Calculated properties

Task: estimate the r2SCAN result for Cu2YMgSi2 (P-3m1).
Answer: unit cell volume (Z = 1) 98.55 Å³ and volume per atom 16.42 Å³